antiperovskite La3PbC by r2SCAN → unscreened plasma energy of free electrons 2.94 eV, lowest plasmon 10.54 eV, sunlight absorbed by an opaque piece 53 %, daylight through a 10 nm film 29 %, mean interband ε2 from 800 to 2500 nm 19
BaLaSe2 (P63/mmc, no. 194) by r2SCAN+rVV10 → unscreened plasma energy of free electrons 3.30 eV, least unscreened plasma energy over polarisations 3.19 eV, lowest plasmon 1.57 eV, width of clear window above plasmon 0.00 eV, sunlight absorbed by an opaque piece 67 %, daylight through a 10 nm film 83 %
LiZrP (I4/mmm, no. 139) by r2SCAN → unscreened plasma energy of free electrons 3.94 eV, least unscreened plasma energy over polarisations 3.10 eV, lowest plasmon 17.97 eV, sunlight absorbed by an opaque piece 50 %, daylight through a 10 nm film 35 %, width of hyperbolic range 0.00 eV
Ni12B5As (Immm, no. 71) by r2SCAN → unscreened plasma energy of free electrons 3.04 eV, least unscreened plasma energy over polarisations 2.71 eV, lowest plasmon 21.42 eV, plasmonic quality −ε1/ε2 at 633 nm 0.32, sunlight absorbed by an opaque piece 37 %, daylight through a 10 nm film 25 %
Ba3YIn2O6 (P-3m1, no. 164) by r2SCAN → unscreened plasma energy of free electrons 1.51 eV, least unscreened plasma energy over polarisations 0.59 eV, lowest plasmon 0.87 eV, interband onset 0.39 eV, width of clear window above plasmon 1.61 eV, sunlight absorbed by an opaque piece 84 %
Sc4MgRu3 (P4/mmm, no. 123) by r2SCAN → unscreened plasma energy of free electrons 3.80 eV, least unscreened plasma energy over polarisations 3.34 eV, lowest plasmon 12.78 eV, plasmonic quality −ε1/ε2 at 633 nm 0.05, sunlight absorbed by an opaque piece 44 %, daylight through a 10 nm film 27 %
Ti2NbAlC (P4/mmm, no. 123) by r2SCAN → unscreened plasma energy of free electrons 2.18 eV, least unscreened plasma energy over polarisations 2.11 eV, lowest plasmon 17.60 eV, sunlight absorbed by an opaque piece 48 %, daylight through a 10 nm film 21 %, width of hyperbolic range 0.00 eV
fcc Fe (Fm-3m) by r2SCAN → unscreened plasma energy of free electrons 7.40 eV, lowest plasmon 11.77 eV, plasmonic quality −ε1/ε2 at 633 nm 0.38, sunlight absorbed by an opaque piece 34 %, daylight through a 10 nm film 27 %, mean interband ε2 from 800 to 2500 nm 18 [expt.: Fe (Im-3m): plasma energy 3.94 eV (from infrared Drude fit, optical)]
Li4Pd3Si (R32) by r2SCAN → unscreened plasma energy of free electrons 3.25 eV, least unscreened plasma energy over polarisations 3.02 eV, plasmonic quality −ε1/ε2 at 633 nm 0.27, sunlight absorbed by an opaque piece 40 %, daylight through a 10 nm film 34 %, width of hyperbolic range 0.00 eV
Ti6GeSb2 (P-62m) by r2SCAN → unscreened plasma energy of free electrons 1.52 eV, least unscreened plasma energy over polarisations 1.45 eV, lowest plasmon 17.80 eV, plasmonic quality −ε1/ε2 at 633 nm 0.26, sunlight absorbed by an opaque piece 44 %, daylight through a 10 nm film 33 %
Sc3Zn9Ga2 (Immm, no. 71) by r2SCAN → unscreened plasma energy of free electrons 4.31 eV, least unscreened plasma energy over polarisations 3.87 eV, lowest plasmon 13.62 eV, plasmonic quality −ε1/ε2 at 633 nm 0.15, sunlight absorbed by an opaque piece 39 %, daylight through a 10 nm film 24 %
Mg2NiIn (P4/mmm, no. 123) by r2SCAN → unscreened plasma energy of free electrons 6.70 eV, least unscreened plasma energy over polarisations 6.57 eV, lowest plasmon 12.19 eV, plasmonic quality −ε1/ε2 at 633 nm 0.76, sunlight absorbed by an opaque piece 25 %, daylight through a 10 nm film 21 %
CaNi4Ga8 (I4/mmm, no. 139) by r2SCAN → unscreened plasma energy of free electrons 4.40 eV, least unscreened plasma energy over polarisations 3.76 eV, lowest plasmon 15.05 eV, plasmonic quality −ε1/ε2 at 633 nm 0.08, sunlight absorbed by an opaque piece 40 %, daylight through a 10 nm film 25 %
Mg4In3Ga3 (I-43d, no. 220) by r2SCAN → unscreened plasma energy of free electrons 4.10 eV, lowest plasmon 12.13 eV, plasmonic quality −ε1/ε2 at 633 nm 1.1, sunlight absorbed by an opaque piece 20 %, daylight through a 10 nm film 11 %, mean interband ε2 from 800 to 2500 nm 91
CaRhAs2 (P4/nmm, no. 129) by r2SCAN → unscreened plasma energy of free electrons 5.14 eV, least unscreened plasma energy over polarisations 1.26 eV, lowest plasmon 16.55 eV, sunlight absorbed by an opaque piece 40 %, daylight through a 10 nm film 32 %, width of hyperbolic range 0.71 eV
Pt2SbAs (P3m1, no. 156) by r2SCAN → unscreened plasma energy of free electrons 6.41 eV, least unscreened plasma energy over polarisations 5.11 eV, lowest plasmon 14.63 eV, plasmonic quality −ε1/ε2 at 633 nm 0.14, sunlight absorbed by an opaque piece 33 %, daylight through a 10 nm film 20 %
NaPd6Si4 (P-6m2, no. 187) by r2SCAN → unscreened plasma energy of free electrons 3.64 eV, least unscreened plasma energy over polarisations 3.28 eV, lowest plasmon 17.50 eV, plasmonic quality −ε1/ε2 at 633 nm 0.11, sunlight absorbed by an opaque piece 41 %, daylight through a 10 nm film 29 %
Ba3SrPt8 (R3m, no. 160) by r2SCAN → unscreened plasma energy of free electrons 3.50 eV, lowest plasmon 11.72 eV, sunlight absorbed by an opaque piece 46 %, daylight through a 10 nm film 20 %, width of hyperbolic range 0.00 eV, mean interband ε2 from 800 to 2500 nm 22
ZrNbCu (P4/nmm, no. 129) by r2SCAN → unscreened plasma energy of free electrons 5.05 eV, least unscreened plasma energy over polarisations 3.51 eV, lowest plasmon 11.67 eV, sunlight absorbed by an opaque piece 40 %, daylight through a 10 nm film 18 %, width of hyperbolic range 0.00 eV
CrNi2Si3 (Pmc21, no. 26) by r2SCAN → unscreened plasma energy of free electrons 3.32 eV, least unscreened plasma energy over polarisations 1.86 eV, lowest plasmon 20.98 eV, sunlight absorbed by an opaque piece 52 %, daylight through a 10 nm film 26 %, width of hyperbolic range 0.17 eV
ErFe2Ge2 (I4/mmm, no. 139) by r2SCAN → unscreened plasma energy of free electrons 3.95 eV, least unscreened plasma energy over polarisations 3.73 eV, lowest plasmon 16.70 eV, plasmonic quality −ε1/ε2 at 633 nm 0.05, sunlight absorbed by an opaque piece 48 %, daylight through a 10 nm film 32 %
SrCa2MgAu4 (R-3m, no. 166) by r2SCAN → unscreened plasma energy of free electrons 4.27 eV, least unscreened plasma energy over polarisations 3.96 eV, lowest plasmon 11.19 eV, plasmonic quality −ε1/ε2 at 633 nm 0.82, sunlight absorbed by an opaque piece 32 %, daylight through a 10 nm film 41 %
La2TiPt3Ge4 (P-4m2, no. 115) by r2SCAN → unscreened plasma energy of free electrons 3.06 eV, least unscreened plasma energy over polarisations 1.02 eV, lowest plasmon 15.21 eV, plasmonic quality −ε1/ε2 at 633 nm 0.02, sunlight absorbed by an opaque piece 46 %, daylight through a 10 nm film 27 %
SrSc4Au5 (P4/mmm, no. 123) by r2SCAN → unscreened plasma energy of free electrons 4.44 eV, least unscreened plasma energy over polarisations 2.53 eV, lowest plasmon 11.74 eV, plasmonic quality −ε1/ε2 at 633 nm 0.43, sunlight absorbed by an opaque piece 40 %, daylight through a 10 nm film 53 %